Simulation summary

Sc2AsTe (P63/mmc, No. 194) / r2SCAN / temperature coefficient of resistance (TCR) at 300 K: 0.38 % per K / ρ(77 K): 3.3 μΩ·cm / lowest 8 nm nanowire resistivity among the three axes at 300 K: 30 μΩ·cm / current-weighted carrier mean free path ℓ (300 K): 7.6 nm / Drude momentum relaxation time at 300 K: 17 fs / electronic heat conductivity λ_e at 300 K by the Wiedemann–Franz–Lorenz law: 28 W/m-K
MgAg4Al (Amm2) / r2SCAN / temperature coefficient of resistance (TCR) at 300 K: 0.35 % per K / ρ(77 K): 1.1 μΩ·cm / lowest 8 nm nanowire resistivity among the three axes at 300 K: 14 μΩ·cm / current-weighted carrier mean free path ℓ (300 K): 17 nm / Drude momentum relaxation time at 300 K: 13 fs / electronic heat conductivity λ_e at 300 K by the Wiedemann–Franz–Lorenz law: 120 W/m-K
ThPtGa (P-62m, No. 189) / r2SCAN / temperature coefficient of resistance (TCR) at 300 K: 0.34 % per K / ρ(77 K): 9.2 μΩ·cm / lowest 8 nm nanowire resistivity among the three axes at 300 K: 50 μΩ·cm / current-weighted carrier mean free path ℓ (300 K): 8.5 nm / Drude momentum relaxation time at 300 K: 14 fs / electronic heat conductivity λ_e at 300 K by the Wiedemann–Franz–Lorenz law: 17 W/m-K
Pt7Sb (Fm-3m, No. 225) / r2SCAN / temperature coefficient of resistance (TCR) at 300 K: 0.34 % per K / ρ(77 K): 13 μΩ·cm / lowest 8 nm nanowire resistivity among the three axes at 300 K: 67 μΩ·cm / current-weighted carrier mean free path ℓ (300 K): 2.3 nm / Drude momentum relaxation time at 300 K: 6.1 fs / electronic heat conductivity λ_e at 300 K by the Wiedemann–Franz–Lorenz law: 13 W/m-K
MoP (I41md) / r2SCAN / temperature coefficient of resistance (TCR) at 300 K: 0.40 % per K / ρ(77 K): 2.7 μΩ·cm / lowest 8 nm nanowire resistivity among the three axes at 300 K: 33 μΩ·cm / current-weighted carrier mean free path ℓ (300 K): 4.5 nm / Drude momentum relaxation time at 300 K: 8.3 fs / electronic heat conductivity λ_e at 300 K by the Wiedemann–Franz–Lorenz law: 26 W/m-K